ScGa2AlO6 in R3 | MACE-MPA-0 (machine-learned potential) | unit cell volume (hexagonal axes) 304.4 Å³ | number of atoms in the cell 30
Pb2Se3 in R-3m | rVV10 | unit-cell volume (hexagonal axes) 434.0 Å³ | number of atoms in the cell 15
Ir1 Mo4 Nb2 Pt1 in Pm | DFT-LDA | cell volume 123.4 Å³ | number of formula units Z 1 | volume per atom 15.42 Å³
Ge1 Hf3 O8 in P-4m2 | GGA-PBE | unit cell volume 132.7 Å³ | number of atoms in the cell 12